DFT results

Formula, Space group, System, Method, Result
Gd₃Ga₅O₁₂ (gadolinium gallium garnet), "Ia3̄d, #230", -, r²SCAN, formation energy -2.77 eV/atom
TiAu₂Zn₂, "Cmcm, #63", -, r²SCAN, resistivity–mean free path product along the worst axis 35.0 ×10⁻¹⁶ Ω m²
PbCdBr₂I₂, "C2/m, #12", -, evGW0@r²SCAN, theoretical bandgap energy 4.17 eV
Tl₃Hg₂ZnF₉, "P3̄m1, #164", -, r²SCAN, valence-band separation Ev1 − Ev2 0.00 eV
Ta₃NbO₆F₆, "Pm, #6", -, r²SCAN, formation energy -3.21 eV/atom
TbCoC₂, "Amm2, #38", -, r²SCAN, cobalt electric field gradient (Vzz) 8.69 ×10²¹ V/m²; Co-site field-gradient asymmetry parameter 0.25; absolute value of the nuclear quadrupole coupling constant of cobalt 88.2 MHz; highest ν_NQR(Co) 18.8 MHz; carbon electric field gradient (Vzz) -2.80 ×10²¹ V/m²; C-site field-gradient asymmetry parameter 0.94
LaAgAs₂, "Pbcm, #57", "(100) surface, terminated by LaAs over Ag", r²SCAN, outward relaxation of surface La atoms relative to the slab center -0.34 angstrom; outward relaxation of surface As atoms relative to the slab center -0.16 angstrom
Y₁₂Bi₃SbO₂₈, "C2/m, #12", -, r²SCAN, ε∞ (r2SCAN) 4.28
Rb₂KNi₂F₇, "I4/mmm, #139", -, r²SCAN+U, formation energy -2.71 eV/atom
InSnMoO₆, "P4₂nm, #102", -, r²SCAN+U, antiferromagnetic ordering temperature 29 K; magnetic transition temperature (MFA) 38 K; Weiss constant θ -38 K; magnon band width 20 meV; spin-wave velocity along the fastest direction 14 km/s; lowest spin-wave speed c_min 7.0 km/s
BaB4O6F2, P21/c, -, r²SCAN, "slope of Eg versus pressure 139 meV/GPa; theoretical hydrostatic deformation potential of the gap (dE_g/dlnV) -5.34 eV; theoretical direct band gap deformation potential ∂Eg,dir/∂ln V -5.93 eV; bulk modulus B 38.5 GPa"
SrLaBi, "P4/nmm, #129", -, r²SCAN+rVV10, absolute value of the nuclear quadrupole coupling constant of lanthanum 69.5 MHz; highest ν_NQR(La) 14.9 MHz; bismuth electric field gradient (Vzz) 3.39 ×10²¹ V/m²; Bi-site field-gradient asymmetry parameter 0.00; absolute value of the nuclear quadrupole coupling constant of bismuth 34.6 MHz; highest ν_NQR(Bi) 5.76 MHz
FeV(P2O7)2, P1, -, r²SCAN+U, B/G 1.59; longitudinal speed of sound 6.39 km/s; transverse wave speed cT 3.73 km/s; Debye-averaged speed of sound 4.14 km/s; TD 527 K; minimal lattice thermal conductivity (k_min) 1.4 W/m-K
Rb₂Tl₃PuO₆, "C2/m, #12", -, r²SCAN, electron effective mass along the b axis 2.8 m_0; effective mass of electrons at an angle of 15° to [101] 2.8 m_0; effective mass of electrons at an angle of 12° to [101̄] 4.8 m_0
Hf₃Ti₂Cu₃, "Immm, #71", -, r²SCAN, net magnetization 0.00 μB/atom
MgHfPt₄Si₂, "Amm2, #38", -, r²SCAN, highest ν_NQR(Hf) 150 MHz